orthorhombic Sm11Mg9Ni4(0 1 0) surface (Cmmm) was studied in RPBE, where its adsorption energy of H by RPBE equals -0.59 eV, its adsorption energy of S by RPBE equals -3.57 eV and its adsorption energy of H less that of S by RPBE equals 2.98 eV.
tetragonal Ag2HgGeSe4(0 0 1) surface (I-42m) was studied in RPBE (remark: relaxed again to a volume 10% larger than its try's), where its adsorption energy of H by RPBE equals 0.79 eV.
The (112) surface of LaMn2PN (Cmcm) was studied in RPBE, where its adsorption energy of H by RPBE equals -0.96 eV.